SiBAlYOxNy glass (Si:B:Al:Y = 54:21:16:9, O:N = 53:47) by r²SCAN+rVV10 (remark: a learned potential made the glass) => vibrational entropy at 300 K 1.50 k_B per atom, energy of zero-point motion 107 meV/atom
As39S40Se21 glass by r²SCAN+rVV10 (remark: a learned potential made the glass) => vibrational entropy at 300 K 4.41 k_B per atom, energy of zero-point motion 33.5 meV/atom
Bi0.53Pb0.33Ta0.14O1.475 glass by r²SCAN+rVV10 (remark: a learned potential made the glass) => vibrational entropy at 300 K 3.63 k_B per atom, energy of zero-point motion 49.8 meV/atom
Zn0.42Ga0.3Sn0.28O1.43 glass by r²SCAN+rVV10 (remark: a learned potential made the glass) => vibrational entropy at 300 K 2.53 k_B per atom, energy of zero-point motion 65.5 meV/atom
As21Ge44Se35 glass by r²SCAN+rVV10 (remark: a learned potential made the glass) => vibrational entropy at 300 K 4.61 k_B per atom, energy of zero-point motion 28.2 meV/atom
Al0.56Lu0.33Ti0.11O1.555 glass by r²SCAN+rVV10 (remark: a learned potential made the glass) => vibrational entropy at 300 K 2.07 k_B per atom, energy of zero-point motion 78.4 meV/atom
In0.76Zn0.24O1.38 glass by r²SCAN+rVV10 (remark: a learned potential made the glass) => vibrational entropy at 300 K 2.74 k_B per atom, energy of zero-point motion 58.9 meV/atom
amorphous Si91Ca9 oxynitride with 29% N by r²SCAN+rVV10 (remark: a learned potential made the glass) => vibrational entropy at 300 K 1.58 k_B per atom, energy of zero-point motion 104 meV/atom
amorphous Zr57Si26Hf17 oxide by r²SCAN+rVV10 (remark: a learned potential made the glass) => vibrational entropy at 300 K 2.13 k_B per atom, energy of zero-point motion 77.3 meV/atom
amorphous Ni58Zr35Si7 by DFT-r2SCAN (remark: a learned potential made the glass) => vibrational entropy at 300 K 3.97 k_B per atom, energy of zero-point motion 32.3 meV/atom
amorphous Si81La14Al5 oxynitride with 56% N by r²SCAN+rVV10 (remark: a learned potential made the glass) => vibrational entropy at 300 K 1.60 k_B per atom, energy of zero-point motion 101 meV/atom
SiCaOxNy glass (Si:Ca = 89:11, O:N = 73:27) by r²SCAN+rVV10 (remark: a learned potential made the glass) => vibrational entropy at 300 K 1.61 k_B per atom, energy of zero-point motion 103 meV/atom
La0.51Al0.34Zr0.15O1.575 glass by r²SCAN+rVV10 (remark: a learned potential made the glass) => vibrational entropy at 300 K 2.56 k_B per atom, energy of zero-point motion 65.7 meV/atom
non-crystalline B23Co44Fe33 by DFT-r2SCAN (remark: a learned potential made the glass) => vibrational entropy at 300 K 2.92 k_B per atom, energy of zero-point motion 50.5 meV/atom
Ga22Se78 glass by r²SCAN+rVV10 (remark: a learned potential made the glass) => vibrational entropy at 300 K 4.98 k_B per atom, energy of zero-point motion 26.3 meV/atom
SiSrOxNy glass (Si:Sr = 95:5, O:N = 7:93) by r²SCAN+rVV10 (remark: a learned potential made the glass) => vibrational entropy at 300 K 1.29 k_B per atom, energy of zero-point motion 109 meV/atom